[r2SCAN] Y2Pt3ZnSn4 (space group P-4m2): real relative permittivity (n² − k²) at 633 nm = 4.2, optical dielectric constant (imaginary part, 633 nm) = 17
[r2SCAN] YRhPt₂ (space group P4/mmm, #123): real relative permittivity (n² − k²) at 633 nm = -3.5, optical dielectric constant (imaginary part, 633 nm) = 15
[r2SCAN] La3Pd4Ag2 (space group C2/m): real relative permittivity (n² − k²) at 633 nm = 0.50, optical dielectric constant (imaginary part, 633 nm) = 14
[r2SCAN] Sr₂Rh₄InSn₃ (space group P4̄m2, #115): real relative permittivity (n² − k²) at 633 nm = -6.4, optical dielectric constant (imaginary part, 633 nm) = 14
[r2SCAN] Pd₃Ag₂Ga₈ (space group P2/m, #10): real relative permittivity (n² − k²) at 633 nm = -13, optical dielectric constant (imaginary part, 633 nm) = 24
[r2SCAN] ScAu₂Zn₂ (space group P2₁/m, #11): real relative permittivity (n² − k²) at 633 nm = -9.3, optical dielectric constant (imaginary part, 633 nm) = 22
[r2SCAN] TaNbVRu (space group F4̄3m, #216): real relative permittivity (n² − k²) at 633 nm = 0.64, optical dielectric constant (imaginary part, 633 nm) = 42
[r2SCAN] PdPt₂Cu (space group Imma, #74): real relative permittivity (n² − k²) at 633 nm = -18, optical dielectric constant (imaginary part, 633 nm) = 18
[r2SCAN] Hf₄Zn₂In₅ (space group P2/m, #10): real relative permittivity (n² − k²) at 633 nm = 5.3, optical dielectric constant (imaginary part, 633 nm) = 24
[r2SCAN] Sr2Pt4GaGe3 (space group P-4m2): real relative permittivity (n² − k²) at 633 nm = -8.8, optical dielectric constant (imaginary part, 633 nm) = 16
[r2SCAN] Pd6PtBi (space group P4/mmm): real relative permittivity (n² − k²) at 633 nm = -8.3, optical dielectric constant (imaginary part, 633 nm) = 21
[r2SCAN] SrPdAs (space group P6̄m2, #187): real relative permittivity (n² − k²) at 633 nm = 2.9, optical dielectric constant (imaginary part, 633 nm) = 8.8
[r2SCAN+rVV10] La₅GeS₄ (space group I4/m, #87): real relative permittivity (n² − k²) at 633 nm = 1.3, optical dielectric constant (imaginary part, 633 nm) = 5.8
[r2SCAN] VFe₆Al (space group P4/mmm, #123): real relative permittivity (n² − k²) at 633 nm = 2.8, optical dielectric constant (imaginary part, 633 nm) = 22
[r2SCAN] V₂MoZn (space group P4/mmm, #123): real relative permittivity (n² − k²) at 633 nm = 2.5, optical dielectric constant (imaginary part, 633 nm) = 37
[r2SCAN+rVV10] C₁₀H₈Br₄Cu₂S₈ (space group P2₁/c, #14): real relative permittivity (n² − k²) at 633 nm = 4.0, optical dielectric constant (imaginary part, 633 nm) = 0.37
[r2SCAN] Sc3RhPd2Sn3 (space group P-62m): real relative permittivity (n² − k²) at 633 nm = 13, optical dielectric constant (imaginary part, 633 nm) = 27